Simulation summary

Ca2AgZnF8 (No. 2); r²SCAN; Vzz(Zn) 11.9 ×10²¹ V/m²; zinc electric field gradient (EFG) asymmetry parameter 0.24; absolute value of eQV_zz/h at the zinc nucleus 35.1 MHz; highest pure quadrupole resonance frequency of zinc 10.4 MHz
Cu2ZnSbS4 (No. 121); r²SCAN; Vzz(S) 9.44 ×10²¹ V/m²; sulfur electric field gradient (EFG) asymmetry parameter 0.32; absolute value of eQV_zz/h at the sulfur nucleus 15.8 MHz; highest pure quadrupole resonance frequency of sulfur 8.05 MHz
Ti6FeRu (No. 139); r²SCAN; Vzz(Fe) -0.41 ×10²¹ V/m²; iron electric field gradient (EFG) asymmetry parameter 0.52; Vzz(Ru) -1.21 ×10²¹ V/m²; ruthenium electric field gradient (EFG) asymmetry parameter 0.16; absolute value of eQV_zz/h at the ruthenium nucleus 13.5 MHz; highest pure quadrupole resonance frequency of ruthenium 4.02 MHz
Y3RuBr3 (No. 11); r2SCAN+rVV10; Vzz(Ru) -16.1 ×10²¹ V/m²; ruthenium electric field gradient (EFG) asymmetry parameter 0.20; absolute value of eQV_zz/h at the ruthenium nucleus 179 MHz; highest pure quadrupole resonance frequency of ruthenium 53.3 MHz
Mn3CrTe4 (No. 164); r²SCAN; Vzz(Cr) -0.63 ×10²¹ V/m²; chromium electric field gradient (EFG) asymmetry parameter 0.00; absolute value of eQV_zz/h at the chromium nucleus 2.30 MHz; highest pure quadrupole resonance frequency of chromium 1.15 MHz
Y3Hf3Rh9Si2 (P-62m); r²SCAN; Vzz(Y) 2.64 ×10²¹ V/m²; yttrium electric field gradient (EFG) asymmetry parameter 0.56; Vzz(Hf) -8.45 ×10²¹ V/m²; hafnium electric field gradient (EFG) asymmetry parameter 0.78; absolute value of eQV_zz/h at the hafnium nucleus 689 MHz; highest pure quadrupole resonance frequency of hafnium 138 MHz
Y4PtZn (No. 216); r²SCAN; Vzz(Zn) 1.62 ×10²¹ V/m²; zinc electric field gradient (EFG) asymmetry parameter 0.00; absolute value of eQV_zz/h at the zinc nucleus 4.79 MHz; highest pure quadrupole resonance frequency of zinc 1.44 MHz
TaW3B4 (No. 25); r²SCAN; Vzz(Ta) -2.20 ×10²¹ V/m²; tantalum electric field gradient (EFG) asymmetry parameter 0.55; absolute value of eQV_zz/h at the tantalum nucleus 168 MHz; highest pure quadrupole resonance frequency of tantalum 34.9 MHz
MgGa2Se4 (No. 121); r2SCAN+rVV10; Vzz(Mg) -0.53 ×10²¹ V/m²; magnesium electric field gradient (EFG) asymmetry parameter 0.00; absolute value of eQV_zz/h at the magnesium nucleus 2.55 MHz; highest pure quadrupole resonance frequency of magnesium 0.764 MHz; Vzz(Ga) 0.166 ×10²¹ V/m²; gallium electric field gradient (EFG) asymmetry parameter 0.00
Ca3Ga2Ge4 (No. 12); r²SCAN; Vzz(Ga) 5.79 ×10²¹ V/m²; gallium electric field gradient (EFG) asymmetry parameter 0.74; absolute value of eQV_zz/h at the gallium nucleus 23.9 MHz; highest pure quadrupole resonance frequency of gallium 13.0 MHz
Zr4AuInC2 (No. 187); r²SCAN; Vzz(In) -28.0 ×10²¹ V/m²; indium electric field gradient (EFG) asymmetry parameter 0.00; absolute value of eQV_zz/h at the indium nucleus 522 MHz; highest pure quadrupole resonance frequency of indium 87.0 MHz; carbon electric field gradient (EFG) asymmetry parameter 0.00
Ca2Ta2O7 (Fd-3m); r²SCAN; Vzz(Ca) -9.08 ×10²¹ V/m²; calcium electric field gradient (EFG) asymmetry parameter 0.00; absolute value of eQV_zz/h at the calcium nucleus 8.95 MHz; highest pure quadrupole resonance frequency of calcium 1.92 MHz; Vzz(Ta) 6.61 ×10²¹ V/m²; tantalum electric field gradient (EFG) asymmetry parameter 0.00